DFT results

## Cs2TlIrI6 (Fm-3m, #225)
HSE results
computed minimum direct energy gap: 2.27 eV
computed band gap including spin-orbit coupling: 1.86 eV
computed spin-orbit-corrected direct band-gap energy: 1.89 eV

## LaY3Mo4O14 (P-1, #2)
r2SCAN+U results
computed minimum direct energy gap: 0.96 eV

## C4H2F2N2O3 (P212121, #19)
HSE results
computed minimum direct energy gap: 5.04 eV
computed band gap including spin-orbit coupling: 5.02 eV

## delafossite copper indium oxide
r²SCAN results
computed minimum direct energy gap: 1.18 eV
computed band gap including spin-orbit coupling: 0.67 eV

## Sn3PoS8 (R-3m)
HSE results
computed minimum direct energy gap: 2.13 eV
computed band gap including spin-orbit coupling: 1.40 eV
computed spin-orbit-corrected direct band-gap energy: 2.03 eV

## Ag2InAlSe4 (I-4, #82)
HSE06+D3 results
computed minimum direct energy gap: 1.70 eV
computed band gap including spin-orbit coupling: 1.64 eV
mass density: 5.53 g/cm3
signed distance to the hull of all other phases (positive above): 0 meV/atom

## C14H11BrO2S (P21, #4)
HSE results
computed minimum direct energy gap: 2.85 eV
computed band gap including spin-orbit coupling: 2.85 eV

## low-temperature 2H-barium manganite
r2SCAN+U results
computed minimum direct energy gap: 2.87 eV

## MnGe3Cl8 (P1, #1)
HSE results
computed minimum direct energy gap: 3.86 eV

## KAgMgS2 (P2/c)
HSE results
computed minimum direct energy gap: 3.20 eV
computed band gap including spin-orbit coupling: 3.17 eV

## C24H28N2O6 (P-1, #2)
HSE results
computed minimum direct energy gap: 3.61 eV
computed band gap including spin-orbit coupling: 3.56 eV

## Rb6Be8O11 (P-1, #2)
HSE results
computed minimum direct energy gap: 4.47 eV
computed band gap including spin-orbit coupling: 4.41 eV

## CsF5 (P63/mmc, #194)
r²SCAN results
computed minimum direct energy gap: 1.72 eV

## K2PbNb2O7 (I4/mmm, #139)
HSE results
computed minimum direct energy gap: 3.61 eV
computed band gap including spin-orbit coupling: 2.65 eV
computed spin-orbit-corrected direct band-gap energy: 3.60 eV

## CdAsP (Pna21, #33)
HSEsol results
computed minimum direct energy gap: 1.92 eV
computed band gap including spin-orbit coupling: 1.77 eV
mass density: 4.92 g/cm3
signed distance to the hull of all other phases (positive above): 26 meV/atom

## MgGe2P2Cl2 (R-3m, #166)
HSE results
computed minimum direct energy gap: 2.83 eV